bcc Mo(110) with a cubic SrF2(111) overlayer; r2SCAN+rVV10 (remark: an idealized interface; this method failed its lab check); relaxed-ion inverse interface capacitance -2.2 m²/F; relaxed-ion equivalent oxide thickness change ΔEOT -0.8 Å
bcc W(100) with a tetragonal LaOCl(001) overlayer; r2SCAN+rVV10 (remark: an idealized interface; this method failed its lab check); relaxed-ion inverse interface capacitance -1.0 m²/F; relaxed-ion equivalent oxide thickness change ΔEOT -0.3 Å